{"compound": "CdS0.25Se0.75", "space_group": "P63mc", "system": "configurationally random alloy", "method": "r2SCAN+rVV10", "enthalpy of mixing [meV per atom]": 2.8, "Ω (regular solution model) [eV per shared site]": 0.030, "mass per unit volume [g/cm3]": 5.42, "excess volume over the linear Vegard interpolation between end members [%]": -0.1}
{"compound": "Si-I", "system": "defect pair of a monovacancy and a Li interstitial", "method": "HSE06", "remark": "shallow levels aren't counted", "upper limit of the stable charge-state range [e]": 1}
{"compound": "Ba2SnTe2S2", "space_group": "P21/m", "method": "r2SCAN+rVV10 shifted to the HSE06 gap", "n∞": 2.53, "clamped-ion dielectric permittivity ε(∞)": 6.38, "refractive index at a wavelength of 589 nm": 2.85, "birefringence in the long-wavelength limit": 0.331, "birefringence value (Δn) at λ = 589 nm": 0.709, "E_onset (direct absorption, α = 1/μm) [eV]": 2.16}
{"compound": "Sr2CaIn2As4", "space_group": "C2/m", "method": "r²SCAN", "hole eff. mass (directional harmonic avg.) [m₀]": 0.544}
{"compound": "Sc6OsRu3Au2", "space_group": "I4mm", "method": "GGA-PBEsol", "K0 [GPa]": 147}
{"compound": "Cu2Zr2O5", "space_group": "Immm", "method": "r²SCAN", "heat of formation [eV/atom]": -2.50}
{"compound": "Sm3AlC", "space_group": "Pm-3m", "method": "r²SCAN", "number of 5d electrons per samarium atom in filled states": 2.0, "occupied Sm 5d band centre relative to EF [eV]": -1.58, "number of 3p electrons per aluminum atom in filled states": 2.5, "occupied Al 3p band centre relative to EF [eV]": -0.88, "number of 2p electrons per carbon atom in filled states": 3.2, "occupied C 2p band centre relative to EF [eV]": -1.76}
{"compound": "C6H4O4N2·H2O", "space_group": "P-1", "system": "(01-1) surface", "method": "r2SCAN+rVV10", "γ_surf [J/m²]": 0.20}